Calculations on CaAlGe in P-6m2 with r2SCAN yield an E_hull of 26 meV atom⁻¹, a cohesive energy per atom of 3.72 eV/atom, a D(E_F) of 0.24 per eV per atom, a bare Sommerfeld coefficient of 1.65 mJ/(mol K²) and a ρ of 3.41 g/cm³.
Calculations on Ba2Pd4AuSb3 in P-4m2 with r2SCAN yield an E_hull of 15 meV atom⁻¹, a cohesive energy per atom of 3.96 eV/atom, a D(E_F) of 0.46 per eV per atom, a bare Sommerfeld coefficient of 10.8 mJ/(mol K²), a ρ of 8.75 g/cm³ and a formation energy with SOC of -0.798 eV/atom.